{"formula": "HfZrCAs", "sg": "#156", "xc": "DFT (r2SCAN)", "conventional cell volume [Å³]": 64.79, "number of atoms in the cell": 4}
{"formula": "Ca2MgSi2O7", "sg": "P-421m", "xc": "hybrid DFT (HSE06)", "conventional cell volume (Z = 2) [Å³]": 307.2}
{"formula": "Ag₃Au₃Sn₂", "sg": "#160", "xc": "PW91", "conventional cell volume (hexagonal axes) [Å³]": 480.2, "number of formula units Z": 3}
{"formula": "ruthenium monoboride", "sg": "#194", "xc": "DFT (r2SCAN)", "conventional cell volume (4 atoms) [Å³]": 40.52}
{"formula": "NbCoSn", "sg": "#189", "xc": "SevenNet-0 (machine-learned potential)", "remark": "doubtful: it relaxed to a cell whose proportions differ from the given one's by over 8%", "conventional cell volume (Z = 3) [Å³]": 148.0}
{"formula": "Nb₂MoO₃", "sg": "#123", "xc": "r2SCAN+U", "conventional cell volume [Å³]": 74.28, "number of formula units Z": 1}
{"formula": "SnSiO₄", "sg": "#5", "xc": "DFT-PBE", "conventional cell volume [Å³]": 462.4, "number of formula units Z": 4}
{"formula": "Ni₃GeS₄", "sg": "#25", "xc": "SevenNet-l3i5 (machine-learned potential)", "conventional cell volume (8 atoms) [Å³]": 135.2}
{"formula": "ZrIrAgAl", "sg": "#216", "xc": "DFT (r2SCAN)", "conventional cell volume (Z = 4) [Å³]": 269.1}
{"formula": "tin monoxide", "sg": "#29", "xc": "DFT (LDA)", "conventional cell volume (8 atoms) [Å³]": 140.3}
{"formula": "ThAu₂", "sg": "#191", "xc": "DFT-PBEsol", "conventional cell volume [Å³]": 65.64, "number of atoms in the cell": 3, "volume per atom [Å³]": 21.88}
{"formula": "CaBe₂N₂", "sg": "#14", "xc": "HSEsol", "conventional cell volume [Å³]": 106.9, "number of formula units Z": 2}
{"formula": "SrIrCoSi₂", "sg": "#119", "xc": "DFT (r2SCAN)", "conventional cell volume [Å³]": 172.4, "number of formula units Z": 2, "volume per atom [Å³]": 17.24}
{"formula": "Fr₂PI₃Br₂", "sg": "#8", "xc": "hybrid DFT (HSE06)", "conventional cell volume [Å³]": 778.9, "number of atoms in the cell": 16, "volume per atom [Å³]": 48.68}
{"formula": "ordered Cd₀.₂₅Zn₀.₇₅O", "sg": "#6", "xc": "DFT-PBE", "conventional cell volume (8 atoms) [Å³]": 106.8, "volume per atom [Å³]": 13.35}
{"formula": "Ta₅Ga₂Si", "sg": "#140", "xc": "revTPSS", "conventional cell volume [Å³]": 514.9, "number of atoms in the cell": 32}
{"formula": "Ba₂CdSe₂F₂", "sg": "#115", "xc": "DFT-PBEsol", "conventional cell volume (Z = 1) [Å³]": 169.6}
{"formula": "Cd₂TeSe", "sg": "#12", "xc": "DFT-PBE", "conventional cell volume [Å³]": 422.5, "number of formula units Z": 4}
{"formula": "CaAl2O4", "sg": "P21/m", "xc": "DFT (r2SCAN)", "conventional cell volume (14 atoms) [Å³]": 144.6}
{"formula": "Al3PAsSb", "sg": "P3m1", "xc": "SevenNet-l3i5 (machine-learned potential)", "conventional cell volume [Å³]": 147.8, "number of formula units Z": 1, "volume per atom [Å³]": 24.63}
{"formula": "BaSn", "sg": "#123", "xc": "DFT-PBEsol", "conventional cell volume (2 atoms) [Å³]": 68.99}
{"formula": "Sm3Co4Sn13", "sg": "Pm-3n", "xc": "DFT (r2SCAN)", "conventional cell volume [Å³]": 867.6, "number of atoms in the cell": 40}
{"formula": "KAuC₂", "sg": "#131", "xc": "optB88-vdW", "conventional cell volume [Å³]": 196.7, "number of formula units Z": 2, "volume per atom [Å³]": 24.59}
{"formula": "tetragonal barium peroxide", "sg": "#139", "xc": "r2SCAN+rVV10", "conventional cell volume [Å³]": 97.92, "number of atoms in the cell": 6}
{"formula": "SrNi₃O₄", "sg": "#223", "xc": "PET-OMAD-S (machine-learned potential)", "conventional cell volume (16 atoms) [Å³]": 166.6}
{"formula": "diphosphorus trisulfide", "sg": "#11", "xc": "DFT (LDA)", "conventional cell volume (Z = 2) [Å³]": 188.3, "volume per atom [Å³]": 18.83}
{"formula": "Te₂As₂S", "sg": "#12", "xc": "DFT (LDA)", "conventional cell volume (Z = 4) [Å³]": 492.2}
{"formula": "CaCrO4", "sg": "I41/amd", "xc": "r2SCAN+U", "conventional cell volume (24 atoms) [Å³]": 326.9, "volume per atom [Å³]": 13.62}
{"formula": "Ba2TiGeO6", "sg": "Fm-3m", "xc": "OFR2", "conventional cell volume (Z = 4) [Å³]": 488.7}
{"formula": "PtCuPS2", "sg": "Cmc21", "xc": "DFT (r2SCAN)", "conventional cell volume [Å³]": 331.5, "number of formula units Z": 4}
{"formula": "Pb₇Ni₈GaI₈O₄₈", "sg": "#1", "xc": "hybrid DFT (HSE06)", "conventional cell volume [Å³]": 953.3, "number of formula units Z": 1, "volume per atom [Å³]": 13.24}
{"formula": "Rb2NaTeH", "sg": "P4/mmm", "xc": "DFT (LDA)", "conventional cell volume [Å³]": 142.9, "number of formula units Z": 1, "volume per atom [Å³]": 28.58}